Calculated properties

Formula; Space group; Theory; Result
CaLa3Sb4; Pm-3m, #221; r²SCAN+rVV10; "E_hull 74 meV atom⁻¹; atomization energy per atom 4.60 eV atom⁻¹; density of states at the Fermi energy 0.60 per eV per atom; Sommerfeld parameter γ from the bare DOS at EF 11.28 mJ/(mol K²); theoretical density 5.71 g cm⁻³; formation energy with SOC -1.350 eV atom⁻¹"
LaFeGe2; P-1; r2SCAN; "E_hull 45 meV atom⁻¹; atomization energy per atom 4.64 eV atom⁻¹; density of states at the Fermi energy 0.41 per eV per atom; Sommerfeld parameter γ from the bare DOS at EF 3.88 mJ/(mol K²); theoretical density 6.97 g cm⁻³"
Ca2RhAl3; R-3m, #166; r2SCAN; "E_hull 59 meV atom⁻¹; atomization energy per atom 3.95 eV atom⁻¹; density of states at the Fermi energy 0.45 per eV per atom; Sommerfeld parameter γ from the bare DOS at EF 6.30 mJ/(mol K²); theoretical density 3.73 g cm⁻³"
V4WRu; Cmmm, #65; r2SCAN; "E_hull 9 meV atom⁻¹; atomization energy per atom 5.74 eV atom⁻¹; density of states at the Fermi energy 0.46 per eV per atom; Sommerfeld parameter γ from the bare DOS at EF 6.60 mJ/(mol K²); theoretical density 9.95 g cm⁻³; formation energy with SOC -0.247 eV atom⁻¹"
YPt2Cu2; I4/mmm, #139; r2SCAN; "E_hull 93 meV atom⁻¹; atomization energy per atom 5.29 eV atom⁻¹; density of states at the Fermi energy 0.28 per eV per atom; Sommerfeld parameter γ from the bare DOS at EF 3.35 mJ/(mol K²); theoretical density 11.7 g cm⁻³; formation energy with SOC -0.608 eV atom⁻¹"
Ni2Cu2Zn; C2/m; r2SCAN; "E_hull 44 meV atom⁻¹; atomization energy per atom 3.77 eV atom⁻¹; density of states at the Fermi energy 0.58 per eV per atom; Sommerfeld parameter γ from the bare DOS at EF 6.90 mJ/(mol K²); theoretical density 9.14 g cm⁻³"
Pt2Au13; P-1; r2SCAN; "E_hull 8 meV atom⁻¹; atomization energy per atom 3.72 eV atom⁻¹; density of states at the Fermi energy 0.28 per eV per atom; Sommerfeld parameter γ from the bare DOS at EF 9.8 mJ/(mol K²); theoretical density 19 g cm⁻³; formation energy with SOC 0.009 eV atom⁻¹"
La12Ni6Te; Im-3, #204; r2SCAN; "E_hull 25 meV atom⁻¹; atomization energy per atom 4.43 eV atom⁻¹; density of states at the Fermi energy 1.25 per eV per atom; Sommerfeld parameter γ from the bare DOS at EF 55.9 mJ/(mol K²); theoretical density 6.56 g cm⁻³; formation energy with SOC -0.363 eV atom⁻¹"
LiTl2MnCl6; P-3m1, #164; r²SCAN+U+rVV10; "E_hull 51 meV atom⁻¹; density of states at the Fermi energy 0.27 per eV per atom; Sommerfeld parameter γ from the bare DOS at EF 6.3 mJ/(mol K²); theoretical density 4.77 g cm⁻³; formation energy with SOC -1.358 eV atom⁻¹"
Cu6TiTaS8; P-4m2; r2SCAN; "E_hull 12 meV atom⁻¹; atomization energy per atom 4.46 eV atom⁻¹; density of states at the Fermi energy 0.64 per eV per atom; Sommerfeld parameter γ from the bare DOS at EF 24.2 mJ/(mol K²); theoretical density 4.37 g cm⁻³; formation energy with SOC -0.731 eV atom⁻¹"
Zr6C3O2N; C2/m; r2SCAN; "E_hull 14 meV atom⁻¹; atomization energy per atom 7.45 eV atom⁻¹; density of states at the Fermi energy 0.26 per eV per atom; Sommerfeld parameter γ from the bare DOS at EF 7.4 mJ/(mol K²); theoretical density 6.90 g cm⁻³"
Yb3Pd4Ge4; Immm, #71; r2SCAN; "E_hull 7 meV atom⁻¹; atomization energy per atom 4.30 eV atom⁻¹; density of states at the Fermi energy 1.06 per eV per atom; Sommerfeld parameter γ from the bare DOS at EF 27.6 mJ/(mol K²); theoretical density 10.07 g cm⁻³; formation energy with SOC -0.864 eV atom⁻¹"
Mn3VTe8; R-3m, #166; r²SCAN+rVV10; "E_hull 30 meV atom⁻¹; atomization energy per atom 3.36 eV atom⁻¹; density of states at the Fermi energy 0.40 per eV per atom; Sommerfeld parameter γ from the bare DOS at EF 11.3 mJ/(mol K²); theoretical density 6.36 g cm⁻³; formation energy with SOC -0.417 eV atom⁻¹"
BaSr3Mg2; P4mm, #99; r2SCAN; "E_hull 31 meV atom⁻¹; atomization energy per atom 1.84 eV atom⁻¹; density of states at the Fermi energy 0.94 per eV per atom; Sommerfeld parameter γ from the bare DOS at EF 13.20 mJ/(mol K²); theoretical density 2.75 g cm⁻³"
Y3Au5; P-62m; r2SCAN; "E_hull 52 meV atom⁻¹; atomization energy per atom 4.56 eV atom⁻¹; density of states at the Fermi energy 0.48 per eV per atom; Sommerfeld parameter γ from the bare DOS at EF 9.12 mJ/(mol K²); theoretical density 11.76 g cm⁻³; formation energy with SOC -0.910 eV atom⁻¹"
La2Au5Zn5; Pmmm, #47; r2SCAN; "E_hull 30 meV atom⁻¹; atomization energy per atom 3.25 eV atom⁻¹; density of states at the Fermi energy 0.54 per eV per atom; Sommerfeld parameter γ from the bare DOS at EF 15.2 mJ/(mol K²); theoretical density 11.3 g cm⁻³; formation energy with SOC -0.566 eV atom⁻¹"
Mn6Ga5; P63/mmc, #194; r2SCAN; "E_hull 32 meV atom⁻¹; atomization energy per atom 3.24 eV atom⁻¹; density of states at the Fermi energy 0.48 per eV per atom; Sommerfeld parameter γ from the bare DOS at EF 12.4 mJ/(mol K²); theoretical density 6.94 g cm⁻³"
Ca5Rh3; P63/mcm, #193; r2SCAN; "E_hull 62 meV atom⁻¹; atomization energy per atom 3.64 eV atom⁻¹; density of states at the Fermi energy 0.44 per eV per atom; Sommerfeld parameter γ from the bare DOS at EF 8.32 mJ/(mol K²); theoretical density 4.42 g cm⁻³"
NiCu3; Imm2, #44; r2SCAN; "E_hull 39 meV atom⁻¹; atomization energy per atom 4.04 eV atom⁻¹; density of states at the Fermi energy 0.49 per eV per atom; Sommerfeld parameter γ from the bare DOS at EF 4.60 mJ/(mol K²); theoretical density 9.29 g cm⁻³"
Sr6Sn5N2; Pmmn, #59; r2SCAN; "E_hull 29 meV atom⁻¹; atomization energy per atom 3.55 eV atom⁻¹; density of states at the Fermi energy 0.13 per eV per atom; Sommerfeld parameter γ from the bare DOS at EF 4.0 mJ/(mol K²); theoretical density 4.92 g cm⁻³; formation energy with SOC -0.735 eV atom⁻¹"
Ba3Mg2Bi2Sb2; C2/m; r²SCAN+rVV10; "E_hull 29 meV atom⁻¹; atomization energy per atom 3.33 eV atom⁻¹; density of states at the Fermi energy 0.09 per eV per atom; Sommerfeld parameter γ from the bare DOS at EF 1.98 mJ/(mol K²); theoretical density 5.76 g cm⁻³; formation energy with SOC -0.986 eV atom⁻¹"
Ba5Bi2AsO; Cmc21, #36; r²SCAN+rVV10; "E_hull 93 meV atom⁻¹; atomization energy per atom 4.00 eV atom⁻¹; density of states at the Fermi energy 0.25 per eV per atom; Sommerfeld parameter γ from the bare DOS at EF 5.22 mJ/(mol K²); theoretical density 5.59 g cm⁻³; formation energy with SOC -1.558 eV atom⁻¹"
BaInTe2; P21/c, #14; r²SCAN+rVV10; "E_hull 134 meV atom⁻¹; atomization energy per atom 3.61 eV atom⁻¹; density of states at the Fermi energy 0.11 per eV per atom; Sommerfeld parameter γ from the bare DOS at EF 1.04 mJ/(mol K²); theoretical density 5.22 g cm⁻³; formation energy with SOC -1.137 eV atom⁻¹"
Pd5TeSe12; C2/m, #12; r²SCAN+rVV10; "E_hull 31 meV atom⁻¹; atomization energy per atom 3.42 eV atom⁻¹; density of states at the Fermi energy 0.16 per eV per atom; Sommerfeld parameter γ from the bare DOS at EF 6.7 mJ/(mol K²); theoretical density 6.84 g cm⁻³; formation energy with SOC -0.238 eV atom⁻¹"